First-principles data

Compound; Symmetry; Functional; Remark; Magnetic moment per formula unit [μB]
ThTc₂H₆; Pnma; hybrid DFT (HSE06); -; 0.00
CrMn4Al3; P4/mmm; DFT (r2SCAN); -; 0.00
ZrPtSi; Pnma; DFT (r2SCAN); -; 0.00
Rh₄PdNi; Amm2; DFT (r2SCAN); another spin order may be lower; 5.02
Ir₂B; P6₃/mmc; DFT (r2SCAN); -; 0.00
RbTbCdTe₃; Cmcm; r2SCAN+rVV10; 4f moments left out; 0.00
Co₅RhPt₂; P3m1; DFT (r2SCAN); another spin order may be lower; 10.86
MgMoNi₂C; P4/mmm; DFT (r2SCAN); another spin order may be lower; 1.64
GdZnIn; P63/mmc; DFT (r2SCAN); -; 7.54
Sc₂SnTe₅; Cm; r2SCAN+rVV10; -; 0.00
Na6CuGe2; R-3m; DFT (r2SCAN); -; 0.00
Sr₄FeSbO₈; Cmmm; r2SCAN+U; -; 0.00
Cs₂RuCl₄F₂; I4/mmm; r2SCAN+rVV10; -; 0.00
ScGaO₂; Cmcm; DFT (r2SCAN); -; 0.00
HfGe; Cmcm; DFT (r2SCAN); -; 0.00
MnFeNiAs; Cmcm; DFT (r2SCAN); the magnetic order is undecided; 3.42
Sr2Ta2O7; Cmcm; hybrid DFT (HSE06); -; 0.00
B₂OS₂; Cmc2₁; hybrid DFT (HSE06); -; 0.00
LuZnAlC₂; P3m1; r2SCAN+rVV10; -; 0.00
Co3Pd; C2/m; WC; another spin order may be lower; 5.44
IrWO4; I41md; hybrid DFT (HSE06); another spin order may be lower; 1.00
Ge2H3I3; P1; rev-vdW-DF2; -; 0.00
CrSeO₄; Pm; DFT (r2SCAN); -; 0.00
Bi₄TaO₄(AsO₄)₃; P4̄; r2SCAN+rVV10; -; 0.00
GdTi₆Sn₄; R3̄m; DFT (r2SCAN); -; 0.52
Sr3Dy2O6; R-3c; hybrid DFT (HSE06); 4f moments left out; 0.00
TaFeSi; Pnma; DFT (r2SCAN); -; 0.00
CsErO₂; R3̄m; PBEsol+SOC; another spin order may be lower; 2.87
Ba₄Bi₃F₁₇; R3̄; PBE0; -; 0.00
K₃U₂O₇; I4/mmm; DFT (r2SCAN); the magnetic order is undecided; 0.00
LaMnSb₃; Pbcm; r2SCAN+rVV10; the magnetic order is undecided; 3.2
LuNi₂O₄; Fd3̄m; DFT (r2SCAN); -; 3.00